DFT results

triclinic V3Ba2F12 [P-1, No. 2] by r2SCAN+U => Curie temperature 24 K, mean field temperature 145 K, Curie Weiss temperature 137 K, magnon bandwidth 64 meV, spin wave stiffness 12 meV Å², exchange stiffness 0.15 pJ/m
monoclinic calcium peroxide (CaO2) [C2/c, No. 15] by r2SCAN => mean on site force constant (Ca) 146 N/m, mean on site force constant (O) 196 N/m
trigonal InMg2Sr3 [P-3m1, No. 164] by r2SCAN => formation energy -0.2 eV per atom
LaAuIn6 [P4/mmm] by r2SCAN => states at the Fermi level per eV per atom of its element (La 5d) 0.39, states at the Fermi level per eV per atom of its element (La 4f) 0.20, states at the Fermi level per eV per atom of its element (Au 5d) 0.038, states at the Fermi level per eV per atom of its element (In 5s) 0.060, states at the Fermi level per eV per atom of its element (In 5p) 0.17
monoclinic VNbTaSi6 [P2, No. 3] by PBEsol+DMFT => largest lasting moment of a d shell in the paramagnet 0.222 μB, largest instantaneous moment of a d shell 1.845 μB, mass enhancement of the quasiparticles 1.114
Ba2Au3Ga [Fmmm] by r2SCAN => resistivity times mean free path along worst axis 29.4 ×10⁻¹⁶ Ω m²
rhombohedral arsenic trisulfide (As2S3) [R-3m, No. 166] by r2SCAN+rVV10 (remark: has imaginary modes; without LO-TO splitting) => highest zone-center phonon 343 cm⁻¹
hexagonal In2PtIrMg4 [P-6m2, No. 187] by PBEsol => volume 19 Å³ per atom